DFT results

## Be₂Zn₃SSe₄ (Cm, #8)
PBEsol results
unit cell volume (Z = 2): 387.0 Å³

## Cu₆CrO₈ (Fm-3m, #225)
r2SCAN+U+rVV10 results
unit cell volume (60 atoms): 729.6 Å³

## ordered In₀.₇₅Al₀.₂₅P₀.₇₅Sb₀.₂₅ (R3m, #160)
PBEsol results
unit cell volume (hexagonal axes, 24 atoms): 628.8 Å³

## Lu₂NBi (P4/nmm, #129)
PBEsol results
unit cell volume (Z = 2): 169.7 Å³
volume per atom: 21.21 Å³

## Cu₂AgSn (Fm-3m, #225)
LDA results
unit cell volume: 238.2 Å³
number of atoms in the cell: 16

## Pb₇C₂ (P-1, #2)
r2SCAN results
unit cell volume (Z = 8): 1917 Å³

## Be₃Al (P-6m2, #187)
MACE-MPA-0 (machine-learned potential) results
remark: doubtful: it relaxed to a cell whose proportions differ from the given one's by over 8%
unit cell volume (4 atoms): 40.96 Å³

## TaSi₃C₂Ge₂ (P3m1, #156)
GFN1-xTB (tight binding) results
unit cell volume: 122.7 Å³
number of formula units Z: 1